Simulation summary

1. MgInBr2Cl (P4/mmm, No. 123), uniaxially strained by +3% along [110]: LAK energy relative to the unstrained cell 2.836 meV/atom, uniaxial stress, positive in tension 1.120 GPa